Calculated properties

Calculations on Al3SrGe in I4mm with r2SCAN yield a L* of 81, a color coordinate a* of -3, a CIE b* of 3 and a chroma C* of 4.